Formula & Space group & Theory & Result \\
\hline
tetragonal Nb5Bi2 intermetallic & #139 & r2SCAN meta-GGA & cell volume 310.2 Å³; number of atoms in the cell 14 \\
1T-palladium diselenide & - & HSE06 hybrid DFT & unit-cell volume (Z = 1) 60.81 Å³ \\
tetragonal nickel(II) telluride (NiTe) & #129 & GGA-PBEsol & cell volume 78.52 Å³; number of atoms in the cell 4 \\
L12 TiPd3 & Pm-3m & EAM (force field) & cell volume (4 atoms) 62.91 Å³ \\
monoclinic BaMg2Zn2 intermetallic & #12 & HSE06 hybrid DFT & unit cell volume (Z = 2) 278.7 Å³ \\
Na2LiRhH4 & I4/mmm & r2SCAN meta-GGA & volume of the unit cell (16 atoms) 172.5 Å³; volume per atom 10.78 Å³ \\
tetragonal Co2Pd intermetallic & #140 & GGA-PBEsol & unit cell volume (Z = 4) 157.6 Å³ \\
rhombohedral barium lanthanum iron oxide Ba3LaFeO5 & #160 & r2SCAN+U & cell volume (hexagonal axes, Z = 3) 613.8 Å³; volume per atom 20.46 Å³ \\